First-principles data

## monoclinic InGaZnO4 (IGZO) (space group P2/m), V(In)-W(In) pair, ordered mixed crystal
hybrid DFT (HSE06) results
double donor level (+/2+) above Ev: 0.30 eV
double donor level (+/2+) below Ec: 2.68 eV
donor level (0/+) above Ev: 0.83 eV
donor level (0/+) below Ec: 2.15 eV
acceptor level (-/0) above Ev: 2.91 eV
acceptor level (-/0) below Ec: 0.07 eV